First-principles data

* Ca3Er4Rh2Po2 (Imm2, No. 44), element: F: r2SCAN (remark: 4f levels left out) average binding energy per F atom in the voids 6.15 eV, volume expansion upon F insertion 1.0 %, number of F atoms inserted per formula unit 1, energy of the F-filled structure relative to competing phases 194 meV/atom, avg. E_bind of F inserted into the host 6.15 eV